Calculated properties

| Crystal | Space group | Theory | Remark | Result |
|---|---|---|---|---|
| La4MgSi4 | #62 | r2SCAN | - | volume of the conventional unit cell (Z = 4) 943.6 Å³ |
| Mo6Co | #139 | EAM (force field) | - | volume of the conventional unit cell (Z = 2) 212.6 Å³ |
| Ti3SnN2 | #194 | r2SCAN | - | volume of the conventional unit cell 151.4 Å³; number of formula units Z 2; volume per atom 12.62 Å³ |
| Rb2SeBr4I2 | C2/m | r²SCAN+D4+SOC | - | volume of the conventional unit cell 644.4 Å³; number of atoms in the cell 18 |
| orthorhombic potassium cyanide | #59 | LDA | - | volume of the conventional unit cell (6 atoms) 120.6 Å³ |
| WMo3S8 | #44 | GFN1-xTB (tight binding) | doubtful: it relaxed to a cell whose proportions differ from the given one's by over 8% | volume of the conventional unit cell 421.7 Å³; number of atoms in the cell 24 |
| HfZrO4 | Pc | PBEsol | - | volume of the conventional unit cell 138.3 Å³; number of atoms in the cell 12; volume per atom 11.52 Å³ |
| YRh2In2 | #11 | r2SCAN | - | volume of the conventional unit cell 205.1 Å³; number of formula units Z 2 |
| La2Ag4ZnIn3 | #38 | HSE12 | - | volume of the conventional unit cell 480.1 Å³; number of atoms in the cell 20; volume per atom 24.00 Å³ |
| Ba2Cu2As3 | #63 | r²SCAN+rVV10 | - | volume of the conventional unit cell 693.8 Å³; number of atoms in the cell 28 |
| ScOs2C | Immm | rev-vdW-DF2 | - | volume of the conventional unit cell 114.9 Å³; number of formula units Z 2 |
| TlTaSe3 | #62 | PET-OMAD-S (machine-learned potential) | - | volume of the conventional unit cell 499.0 Å³; number of atoms in the cell 20 |